Calculated properties

CuMn$_2$InSe$_4$ (space group I$\bar{4}$2m) was studied in r2SCAN+rVV10, where its total magnetic moment per atom equals 0.0 μB/atom.